{"compound": "YGe", "space_group": "Cmcm", "method": "r2SCAN", "mean energy of a set of vacancies [eV]": 1.76}
{"compound": "LaAu₇Al₅", "space_group": "Imm2, no. 44", "method": "r2SCAN", "mean energy of a set of vacancies [eV]": 0.42}
{"compound": "α-Sc", "method": "r2SCAN", "mean energy of a set of vacancies [eV]": 2.24}
{"compound": "ZnAl₄", "space_group": "R3̄m, no. 166", "method": "r2SCAN", "mean energy of a set of vacancies [eV]": 0.73}
{"compound": "NpRu2Zn", "space_group": "P4/mmm", "method": "r2SCAN", "mean energy of a set of vacancies [eV]": 1.44}
{"compound": "LaFeGe₃", "space_group": "I4mm, no. 107", "method": "r2SCAN", "mean energy of a set of vacancies [eV]": 1.55}